crystal	space group	system	theory	result
MoW3SSe7	P3m1	-	HSE06+D3(BJ)	calculated E$_{gap}$ 1.29 eV
NaSr$_{4}$B$_{3}$N$_{6}$	No. 229	at 300 K	r2SCAN	lattice thermal conductivity 3.8 W/m·K; lattice thermal conductivity without isotope scattering 3.9 W/m·K; lattice thermal conductivity at a grain size of 100 nm 3.0 W/m·K; lattice thermal diffusivity 1.9 mm²/s; C$_{V}$ per unit volume 2.02 MJ/(m³ K); heat-capacity-weighted anharmonic phonon linewidth as a percentage of frequency 3.6